With r2SCAN, we obtain for BaMgF4 (Cmcm) a calculated slope of the minimum direct gap vs. ln(V/V0) of -6.70 eV and a hydrostatic bulk modulus of 56.9 GPa. In the lab, BaMgF4 (orthorhombic, Cmc21) shows a bulk modulus of 60.65 GPa (293 K, adiabatic, Hill average of single-crystal constants, ultrasonic pulse).
With r2SCAN, we obtain for NaCuThS3 (Cmcm, no. 63) a calculated slope of the minimum direct gap vs. ln(V/V0) of 0.56 eV and a hydrostatic bulk modulus of 34.0 GPa.
Calculations on FeNbF6 (P-1, no. 2) with r²SCAN+U yield a calculated slope of the minimum direct gap vs. ln(V/V0) of -0.20 eV, a logarithmic volume derivative of the magnetic moment of 0.01 and a hydrostatic bulk modulus of 10.7 GPa.